crystal	space group	theory	magnetic moment [μB per atom]
Al2Ir2Co2MnHf	P-4m2, No. 115	r2SCAN	0.63